Calculated properties

With optB88-vdW, we obtain for Hf3ZrN4 [C2/c] (remark: doubtful: it includes the strain energy of another functional's geometry) a formation enthalpy of -2.1 eV per atom.
With DFT (r2SCAN), we obtain for the Y-Rh-Ag-Al compound Y2RhAgAl4 [Amm2, orthorhombic] a formation enthalpy of -0.7 eV per atom.
Calculations on Ni2CoAuSe8 [C2/m] with DFT (r2SCAN) yield a formation enthalpy of -0.2 eV per atom.
With BEEF-vdW, we obtain for In5AlP6 [Pm] a formation enthalpy of -0.3 eV per atom.
Calculations on CmPS$_3$ [P2$_1$/c] with r2SCAN+rVV10 yield a formation enthalpy of -1.2 eV per atom.
With mBEEF, we obtain for Ir$_5$NiSe$_8$ [F$\bar{4}$3m] (remark: doubtful: it includes the strain energy of another functional's geometry) a formation enthalpy of -0.1 eV per atom.
Calculations on Dy$_2$Fe$_3$Si$_5$ [P4/mnc] with DFT (r2SCAN) yield a formation enthalpy of -0.6 eV per atom.
With optB86b-vdW, we obtain for SrCaSn4Se6 [C2/m] a formation enthalpy of -1.0 eV per atom.
With DFT (r2SCAN), we obtain for BaSrMgTeO$_6$ [F$\bar{4}$3m] a formation enthalpy of -2.5 eV per atom.
With hybrid DFT (HSE06), we obtain for Ruddlesden-Popper SrLa$_2$Al$_2$O$_7$ [I4/mmm] a formation enthalpy of -3.3 eV per atom.
With DFT (PBEsol), we obtain for Cu$_3$TaSe$_3$Te [R3m] a formation enthalpy of -0.4 eV per atom.
Calculations on Pd$_7$InSi$_2$ [I4/mmm] with DFT (r2SCAN) yield a formation enthalpy of -0.6 eV per atom.
Calculations on MgZn$_2$TeO$_6$ [C2/c] with DFT (r2SCAN) yield a formation enthalpy of -1.8 eV per atom.
With DFT (r2SCAN), we obtain for Sc$_4$FeAu$_3$ [P4/mmm] a formation enthalpy of -0.6 eV per atom.
With r2SCAN+rVV10, we obtain for Mo3PtS4Te4 [P2/m] a formation enthalpy of -0.4 eV per atom.
Calculations on Y$_2$CoIrB$_2$N$_2$ [P$\bar{4}$m2] with DFT (r2SCAN) yield a formation enthalpy of -1.3 eV per atom.